r²SCAN gives Na2SnTeO6 in P21/c a unit cell volume (Z = 2) of 228.2 Å³.
MACE-MPA-0 (machine-learned potential) gives HfZrSi2O8 in I-4m2 a unit cell volume of 268.2 Å³ and a number of formula units Z of 2.
r²SCAN predicts that V10Si3O16 in R-3m has a unit cell volume (hexagonal axes) of 872.6 Å³ and a number of formula units Z of 3.
PBEsol gives BaSrCaFeO6 in F-43m a unit cell volume (40 atoms) of 528.8 Å³.
PBEsol gives Sn2PbSi in Pmm2 a unit cell volume of 127.8 Å³ and a number of formula units Z of 1.
PBE predicts that Ga5P3As2 in I-4m2 has a unit cell volume (20 atoms) of 439.1 Å³.
HSE06 predicts that Ba2HfSe4 in P21/m has a unit cell volume (Z = 2) of 473.7 Å³.
PET-OMAD-S (machine-learned potential) predicts that TiSnS4 in Imma has a unit cell volume (24 atoms) of 505.3 Å³.